{"compound": "LaScSi2O7", "space_group": "C2", "method": "r²SCAN", "cell volume V [Å³]": 281.3, "number of formula units Z": 2}
{"compound": "Nb3WO8", "space_group": "Cmmm", "method": "PBEsol", "conventional cell volume (24 atoms) [Å³]": 275.7, "volume per atom [Å³]": 11.49}
{"compound": "LuNiGe", "space_group": "Pnma", "method": "r²SCAN", "volume of the unit cell (Z = 4) [Å³]": 199.2, "volume per atom [Å³]": 16.60}
{"compound": "c-Zr3N4", "method": "HSE06", "unit cell volume [Å³]": 306.0, "number of formula units Z": 4}
{"compound": "La2Ti2O7", "space_group": "C2/m", "method": "r²SCAN", "unit cell volume [Å³]": 363.2, "number of atoms in the cell": 22}
{"compound": "ZnPb3S3Se", "space_group": "R3m", "method": "PET-MAD-S 1.6 (machine-learned potential)", "volume of the unit cell (hexagonal axes) [Å³]": 596.1, "number of atoms in the cell": 24}
{"compound": "ZnBiO2I", "space_group": "I4mm", "method": "HSE06", "unit cell volume [Å³]": 202.4, "number of atoms in the cell": 10, "volume per atom [Å³]": 20.24}
{"compound": "Mg4S3Te", "space_group": "P3m1", "method": "PBEsol", "volume of the conventional unit cell [Å³]": 199.0, "number of formula units Z": 1}
{"compound": "Cu2HgGeS2Te2", "space_group": "Fmm2", "method": "PET-OMat-S (machine-learned potential)", "unit cell volume [Å³]": 795.4, "number of formula units Z": 4}
{"compound": "La4GaSn3", "space_group": "Pmm2", "method": "r²SCAN", "volume of the unit cell (Z = 1) [Å³]": 250.6}
{"compound": "PdFe8", "space_group": "I4/mmm", "method": "PET-OMat-S (machine-learned potential)", "conventional cell volume (Z = 2) [Å³]": 218.8}
{"compound": "ScSF", "space_group": "Pmmn", "method": "rev-vdW-DF2", "cell volume [Å³]": 111.4, "number of atoms in the cell": 6}